Simulation summary

1. rhombohedral potassium bismuth sulfide (KBiS2) (R3m, rhombohedral): GGA-PBEsol volume of the unit cell (hexagonal axes) 321.1 Å³, number of formula units Z 3
2. monoclinic potassium niobium oxide (KNb5O8) (C2/m, monoclinic): r²SCAN volume of the unit cell (56 atoms) 729.1 Å³
3. monoclinic gallium telluride (Ga2Te3) (Cc, monoclinic): DFT-LDA volume of the unit cell 591.7 Å³, number of formula units Z 4
4. Ti2Sn (P63/mmc): HSE volume of the unit cell (Z = 2) 107.5 Å³
5. Co2VSi (Fm-3m): r²SCAN volume of the unit cell (16 atoms) 178.6 Å³, volume per atom 11.16 Å³
6. CsBrF6 (R-3): SevenNet-0+D3(BJ) (machine-learned potential) volume of the unit cell (hexagonal axes) 426.0 Å³, number of atoms in the cell 24
7. Zr4Pt4SnGeSi2 (Pm): GGA-PBEsol volume of the unit cell 233.3 Å³, number of atoms in the cell 12
8. orthorhombic intermetallic RuBi2 (Pnnm, orthorhombic): r2SCAN+rVV10 volume of the unit cell 142.3 Å³, number of formula units Z 2, volume per atom 23.72 Å³
9. tetragonal intermetallic IrCo3Ag3Cu (P-4m2, tetragonal): PET-OMat-S (machine-learned potential) volume of the unit cell 112.3 Å³, number of formula units Z 1, volume per atom 14.04 Å³
10. orthorhombic Ta2NbCN2 (Amm2, orthorhombic): DFT-LDA volume of the unit cell 135.2 Å³, number of atoms in the cell 12
11. tetragonal copper indium selenide (CuInSe2) (I-42m, tetragonal): LDA+U volume of the unit cell 386.8 Å³, number of formula units Z 4
12. monoclinic Ti4C2O (C2/m, monoclinic): r²SCAN volume of the unit cell 158.5 Å³, number of formula units Z 2, volume per atom 11.32 Å³